Simulation summary

Formula  Symmetry  System  Method  Result
TbCl₂F  C2/c  negative charge carriers (e⁻)  DFT-HSE06  maximum power factor divided by relaxation time at 300 K 14 ×10¹⁰ W/(m K² s); maximum power factor divided by relaxation time at 600 K 36 ×10¹⁰ W/(m K² s); maximum power factor divided by relaxation time at 900 K 51 ×10¹⁰ W/(m K² s)
thallium plutonium oxide (TlPuO₄)  P2₁/c  -  DFT-r2SCAN  absolute value of the spin moment μS at the Pu site (SOC included) 0.90 μB
IrGeP  Pmn2₁  calculated at 300 K  DFT-r2SCAN  lattice contribution to the thermal conductivity 27 W/(m·K); isotope-pure lattice thermal conductivity (LTC) 29 W/(m·K); lattice thermal conductivity at a grain size of 100 nm 14 W/(m·K); lattice thermal diffusivity 12 mm²/s; constant-volume heat capacity 2.30 MJ/(m³ K); specific-heat-weighted anharmonic phonon linewidth in percent of frequency 0.51
lithium thioindate  Pna2₁  negative charge carriers (e⁻)  HSE06 + SOC  Seebeck coefficient at 900 K and a carrier concentration of 1e+18 cm⁻³ -499 uV/K; Seebeck coefficient at 900 K and a carrier concentration of 1e+19 cm⁻³ -303 uV/K; Seebeck coefficient at 900 K and a carrier concentration of 1e+20 cm⁻³ -131 uV/K
ordered PbTe₀.₅S₀.₅  R3̄m  -  r2SCAN+rVV10  computed Eg 0.79 eV
Mg₂Ga₂SeS₄  P3̄m1  V_Mg  DFT-HSE06  charge-state transition level (2+/0) referenced to the VBM 0.34 eV; charge-state transition level (2+/0) under the CBM 1.00 eV
calcium metaniobate  C2/m  holes  HSE06 + SOC  Seebeck coefficient at 300 K and a carrier concentration of 1e+18 cm⁻³ 641 uV/K; Seebeck coefficient at 300 K and a carrier concentration of 1e+19 cm⁻³ 443 uV/K; Seebeck coefficient at 300 K and a carrier concentration of 1e+20 cm⁻³ 251 uV/K; Seebeck coefficient at 300 K and a carrier concentration of 1e+21 cm⁻³ 105 uV/K
potassium chromium telluride (KCr₃Te₃)  P6₃/m  -  DFT-r2SCAN  formation enthalpy -0.56 eV atom⁻¹